Calculated properties

According to r²SCAN+U, monoclinic Na₅NpO₄ [C2/m, monoclinic] has an E above hull of 37 meV/atom and a crystallographic density D_x of 4.07 g/cm^3.
At the r²SCAN+rVV10 level, cubic Rb₂AgRhCl₆ [Fm-3m, cubic] shows an E above hull of 0.0 meV/atom, an E_coh per atom of 3.33 eV atom⁻¹ and a crystallographic density D_x of 3.99 g/cm^3.
At the r²SCAN+rVV10 level, orthorhombic Hg₃S₂ [Fdd2, orthorhombic] shows an E above hull of 94 meV/atom, an E_coh per atom of 1.78 eV atom⁻¹, a crystallographic density D_x of 8.32 g/cm^3 and a formation energy per atom including spin-orbit coupling of -0.095 eV atom⁻¹.
At the r²SCAN level, orthorhombic Ba₆Ti₅S₁₅F [C222₁, orthorhombic] shows an E above hull of 0.0 meV/atom, an E_coh per atom of 5.12 eV atom⁻¹ and a crystallographic density D_x of 4.09 g/cm^3.
At the r²SCAN level, tetragonal CuCmOTe [P4/nmm, tetragonal] shows an E above hull of 26 meV/atom, an E_coh per atom of 5.11 eV atom⁻¹, a crystallographic density D_x of 9.75 g/cm^3, a total moment μ_tot of 0.00 μB per formula unit and a formation energy per atom including spin-orbit coupling of -1.888 eV atom⁻¹.
At the r²SCAN+rVV10 level, hexagonal LaNpCl₆ [P-6, hexagonal] shows an E above hull of 25 meV/atom, an E_coh per atom of 4.80 eV atom⁻¹, a crystallographic density D_x of 4.75 g/cm^3 and a formation energy per atom including spin-orbit coupling of -2.643 eV atom⁻¹.
At the r²SCAN+rVV10 level, rhombohedral Na₂TlSbBr₆ [R3, rhombohedral] shows an E above hull of 38 meV/atom, an E_coh per atom of 2.78 eV atom⁻¹, a crystallographic density D_x of 4.36 g/cm^3 and a formation energy per atom including spin-orbit coupling of -1.126 eV atom⁻¹.
According to r²SCAN, monoclinic Rb₂Pt(H₂O₂)(CN)₄ [C2/c, monoclinic] has an E above hull of 309 meV/atom, an E_coh per atom of 4.83 eV atom⁻¹, a crystallographic density D_x of 3.34 g/cm^3 and a formation energy per atom including spin-orbit coupling of -0.346 eV atom⁻¹.
According to r²SCAN+rVV10, triclinic C₁₃H₁₅FO₂ [P-1, triclinic] has an E above hull of 184 meV/atom, an E_coh per atom of 4.82 eV atom⁻¹ and a crystallographic density D_x of 1.42 g/cm^3.
According to r²SCAN+U, Zn2FeSbO6 [P21/m] has an E above hull of 73 meV/atom, a crystallographic density D_x of 6.45 g/cm^3 and a formation energy per atom including spin-orbit coupling of -1.632 eV atom⁻¹.
At the r²SCAN+U level, trigonal Ra₃MnSn₂O₉ [P-3m1, trigonal] shows an E above hull of 86 meV/atom, a crystallographic density D_x of 8.87 g/cm^3 and a formation energy per atom including spin-orbit coupling of -2.374 eV atom⁻¹.
According to r²SCAN, triclinic ZnGa₂Se₃S [P1, triclinic] has an E above hull of 4 meV/atom, an E_coh per atom of 3.32 eV atom⁻¹ and a crystallographic density D_x of 4.81 g/cm^3.
According to r²SCAN, LiSr3TcO6 [R-3c] has an E above hull of 0.0 meV/atom, an E_coh per atom of 5.33 eV atom⁻¹ and a crystallographic density D_x of 5.14 g/cm^3.
According to r²SCAN, KNd(SO4)2 [P-1] (remark: 4f levels left out) has an E above hull of 5 meV/atom and a crystallographic density D_x of 3.92 g/cm^3. Experimentally, KNd(SO4)2 (P-1) has a density of 3.7 g/cm³ (triclinic, pycnometry).
At the r²SCAN level, rhombohedral Y₉Ga₅S₂₁ [R3, rhombohedral] shows an E above hull of 28 meV/atom, an E_coh per atom of 5.05 eV atom⁻¹ and a crystallographic density D_x of 4.07 g/cm^3.
At the r²SCAN level, monoclinic Li₄MgPoO₆ [C2, monoclinic] shows an E above hull of 0.0 meV/atom, an E_coh per atom of 4.17 eV atom⁻¹, a crystallographic density D_x of 5.08 g/cm^3 and a formation energy per atom including spin-orbit coupling of -1.845 eV atom⁻¹.
According to r²SCAN+rVV10, monoclinic Sn₆GeF₁₆ [C2/c, monoclinic] has an E above hull of 0.0 meV/atom, an E_coh per atom of 4.22 eV atom⁻¹, a crystallographic density D_x of 4.98 g/cm^3 and a formation energy per atom including spin-orbit coupling of -2.513 eV atom⁻¹.
At the r²SCAN+rVV10 level, triclinic RbBrCl₄ [P-1, triclinic] shows an E above hull of 22 meV/atom, an E_coh per atom of 2.16 eV atom⁻¹ and a crystallographic density D_x of 2.75 g/cm^3.
At the r²SCAN+U level, Na3Co(CO3)2Cl [Fd-3] shows an E above hull of 0.0 meV/atom and a crystallographic density D_x of 2.75 g/cm^3.
According to r²SCAN+rVV10, Sr2ZnAsP [Cmc21] has an E above hull of 9 meV/atom, an E_coh per atom of 3.57 eV atom⁻¹ and a crystallographic density D_x of 4.46 g/cm^3.
According to r²SCAN+rVV10, monoclinic C₁₄H₂₀N₂O₂S [P2₁, monoclinic] has an E above hull of 162 meV/atom, an E_coh per atom of 4.61 eV atom⁻¹ and a crystallographic density D_x of 1.45 g/cm^3.
According to r²SCAN+rVV10, monoclinic K₂Sc₂HfSe₆ [C2/m, monoclinic] has an E above hull of 0.0 meV/atom, an E_coh per atom of 4.83 eV atom⁻¹, a crystallographic density D_x of 4.53 g/cm^3 and a formation energy per atom including spin-orbit coupling of -1.810 eV atom⁻¹.
According to r²SCAN+U+rVV10, monoclinic KMgTiCl₆ [C2/c, monoclinic] has an E above hull of 3 meV/atom and a crystallographic density D_x of 2.25 g/cm^3.
According to r²SCAN, rutile MgF₂ [P4₂/mnm, tetragonal] has an E above hull of 0.0 meV/atom, an E_coh per atom of 4.99 eV atom⁻¹ and a crystallographic density D_x of 3.18 g/cm^3. Experimentally, MgF2 (P42/mnm) has a cohesive energy of 4.91 eV per atom (heats of formation) and a density of 3.13 g/cm³ (293 K).